| compound | space group | case | method | result |
|---|---|---|---|---|
| Ba2CaCuMn2F14 | C2/c, #15 | - | r²SCAN+U | ΔE_hull 0.0 meV atom⁻¹; calculated density 4.58 g/cm³ |
| Tl2Ti(BO3)2 | R-3m, #166 | - | r²SCAN+rVV10 | E_form -2.4 eV per atom |
| AgBSe2 | P-1 | at 300 K | r²SCAN+rVV10 | frequency below which phonons contribute 50% of κL in 100 nm grains 25 cm^-1; frequency below which phonons contribute 90% of κL in 100 nm grains 90 cm^-1 |
| Na2H2S | I4/mmm, #139 | - | r²SCAN shifted to the HSE06 gap | refractive index in the long-wavelength limit 1.84; ε_inf 3.40; refractive index n (λ = 589 nm) 1.90; long-wavelength birefringence 0.163; optical birefringence at 589 nm 0.191; Abbe no. 20 |
| Zr9S2 | I41/amd, #141 | - | DFT (r2SCAN) | reflectivity (450 nm) 52 %; reflectivity (550 nm) 56 %; reflectivity (633 nm) 57 %; reflectivity (650 nm) 58 % |
| Cd2ZnSe2S | Cmc21, #36 | Fe substituting for Zn, at the chemical potential limit most favorable to the defect | r²SCAN+rVV10 with HSE06 band edges | formation energy at the VBM for charge state +1 -0.69 eV; formation energy at the VBM for charge state 0 0.24 eV; formation energy at the VBM for charge state -1 2.78 eV |
| CsOH·3H2O | P21/c, #14 | native Cs interstitial | hybrid DFT (HSE06) | (0/+) donor level above the valence band 6.39 eV; donor ionization energy (0/+) 0.12 eV |
| MgZn4Te5 | I-4m2 | - | PBE0-1/3+SOC | lowest zone-centre optic mode frequency (negative when imaginary) 39.03 cm^-1 |